{"compound": "LiUVO6", "space_group": "P21/c", "method": "r2SCAN meta-GGA", "cell volume per atom [Å^3/atom]": 13.9}
{"compound": "CaAu4Si", "space_group": "Cmcm", "method": "r2SCAN meta-GGA", "closest Au–Si contact distance [Å]": 2.43, "closest Au–Au contact distance [Å]": 2.80, "closest Ca–Au contact distance [Å]": 2.97}
{"compound": "scheelite-type SrMoO4", "space_group": "I41/a", "method": "r2SCAN meta-GGA", "closest Mo–O contact distance [Å]": 1.77, "closest Sr–O contact distance [Å]": 2.58}
{"compound": "RbNa2NpO5", "space_group": "Immm", "method": "r2SCAN shifted to the HSE06 gap", "refractive index n (λ → ∞)": 1.87, "ion-clamped dielectric constant": 3.51, "refractive index at 589 nm": 1.93, "birefringence in the long-wavelength limit": 0.053, "birefringence Δn at 589 nm": 0.037, "Abbe number (ν_d)": 20}
{"compound": "Hf2Pt9Bi", "space_group": "P4/mmm", "method": "r2SCAN meta-GGA", "density of states at the Fermi energy including spin-orbit interaction [per eV per atom]": 0.26}
{"compound": "Hf4S5Se3", "space_group": "P3m1", "system": "Nb substituting for Hf (site 2 of 4), 1 in 12", "method": "r2SCAN+D3(BJ)", "total spin magnetic moment of the cell [μ_B]": 1, "highest spin magnetic moment among all atomic sites [μ_B]": 0.599}
{"compound": "Ti4CrMoNi2", "space_group": "P4/mmm", "method": "PBEsol+DMFT", "largest lasting magnetic moment of any d shell in the paramagnetic regime [μ_B]": 0.678, "instantaneous d-shell moment (maximum over sites) [μ_B]": 2.106, "quasiparticle mass enhancement 1/Z": 1.325}
{"compound": "CuAlSnS4", "space_group": "Imma", "method": "r2SCAN meta-GGA", "1D u_rms(Cu) at 0 K [Å]": 0.050, "1D u_rms(Al) at 0 K [Å]": 0.053, "1D u_rms(Sn) at 0 K [Å]": 0.036, "1D u_rms(S) at 0 K [Å]": 0.048}
{"compound": "a-Ge0.3333O0.6667", "system": "Ti_Ge center, site average", "method": "HSE06 hybrid DFT", "remark": "this method failed its lab check; a learned potential made the glass; often metastable", "trap level E_t − E_v (0/-) [eV]": 5.67, "trap depth E_c − E_t (0/-) [eV]": -0.45, "trap level E_t − E_v (0/2-) [eV]": 5.41, "trap depth E_c − E_t (0/2-) [eV]": -0.18}
{"compound": "Sr2Mg3Zn2", "space_group": "C2/m", "method": "r2SCAN meta-GGA", "bare Drude plasma energy [eV]": 4.52, "unscreened plasma energy (minimum over polarisation directions) [eV]": 3.38, "lowest plasmon energy ħω_pl [eV]": 10.07, "negative of the ratio of the real to the imaginary part of the permittivity at 633 nm": 1.2, "α_s (opaque sample) [%]": 28, "daylight transmission at 10 nm thickness [%]": 37}
{"compound": "CuAlTeS", "space_group": "Cc", "method": "r2SCAN meta-GGA", "remark": "signs depend on the cell's orientation", "d31 coefficient [pC/N]": -0.1, "d32 coefficient [pC/N]": 0.2, "d33 coefficient [pC/N]": 0.1, "d35 coefficient [pC/N]": 0.1}
{"compound": "Ca3FeO4", "space_group": "Pmmm", "method": "r2SCAN meta-GGA", "cell volume per atom [Å^3/atom]": 13.2}
{"compound": "BaSr2O3", "space_group": "Immm", "system": "interstitial O", "method": "r2SCAN with HSE06 band edges", "remark": "further charges may be stable", "trap level E_t − E_v (0/2-) [eV]": 2.33, "trap depth E_c − E_t (0/2-) [eV]": 1.60}
{"compound": "Sr4CaTe5", "space_group": "I4/mmm", "system": "at 300 K", "method": "r2SCAN+rVV10", "frequency at 50% cumulative lattice thermal conductivity [cm-1]": 55, "frequency at 90% cumulative lattice thermal conductivity [cm-1]": 94}
{"compound": "AlAs0.5Sb0.5/Al0.8125Ga0.1875As0.4375Sb0.5625 on GaAs0.3125Sb0.6875(110)", "method": "HSE06 + SOC", "conduction-band offset (Al0.8125Ga0.1875As0.4375Sb0.5625 minus AlAs0.5Sb0.5) [eV]": 0.086, "valence-band offset (AlAs0.5Sb0.5 minus Al0.8125Ga0.1875As0.4375Sb0.5625) [eV]": -0.135, "calculated bandgap of AlAs0.5Sb0.5 [eV]": 1.566, "calculated bandgap of Al0.8125Ga0.1875As0.4375Sb0.5625 [eV]": 1.517}
{"compound": "Ba2LuH3O2", "space_group": "Cccm", "method": "an estimate of Ce³⁺'s light (r2SCAN+U ΔSCF and a learned potential's force constants)", "Ce(III) luminescence Stokes shift (est.) [eV]": 0.33, "estimated FWHM of each of the two Ce³⁺ emission bands at 300 K [meV]": 285}
{"compound": "ThB12", "space_group": "Fm-3m", "system": "(110)-oriented surface", "method": "r2SCAN meta-GGA", "surface formation energy [J m-2]": 2.65}
{"compound": "SiI3", "space_group": "R-3", "method": "r2SCAN+rVV10", "in-plane electron effective mass m*_ab [m_e]": 0.73}
{"compound": "ThMn2Fe2P12", "space_group": "C2/m", "method": "r2SCAN meta-GGA", "largest site-resolved magnetic moment [μ_B]": 1.29, "volume magnetization μ_0M [T]": 0.10, "magnitude of the spin polarization at the Fermi level [%]": 99, "magnetic energy difference ΔE = E_other − E_FM (lowest-energy other order) [meV per magnetic atom]": 8}
{"compound": "Bi2TeSe2", "space_group": "C2/m", "method": "HSE06+D3(BJ)", "remark": "doubtful: it includes the strain energy of another functional's geometry", "excess enthalpy over a mechanical mixture of R-3m Bi2Te3 and R-3m Bi2Se3 [meV per atom]": -3.885}
{"compound": "InP(110) with a VPt2 overlayer", "method": "r2SCAN meta-GGA", "energy per unit interface area [J m-2]": 0.64}
{"compound": "C13H11NNiO6", "space_group": "P-1", "method": "r2SCAN+rVV10", "closest H–O contact distance [Å]": 0.96, "closest H–C contact distance [Å]": 1.08, "closest C–O contact distance [Å]": 1.26, "closest N–C contact distance [Å]": 1.33, "closest C–C contact distance [Å]": 1.38, "closest Ni–O contact distance [Å]": 2.03}
{"compound": "ordered InSb0.5As0.5", "space_group": "P-4m2", "system": "dilute-limit Cu incorporation", "method": "r2SCAN+rVV10", "remark": "it replaces In", "ΔH_soln (at solute saturation) [eV]": 1.21, "volume change ΔV [Å³ per solute atom]": -22.8}
{"compound": "EuHfRh2", "space_group": "P4/mmm", "method": "r2SCAN meta-GGA", "mean Bader charge on europium atoms [e]": 1.14, "mean Bader charge on hafnium atoms [e]": 1.68, "mean Bader charge on rhodium atoms [e]": -1.41}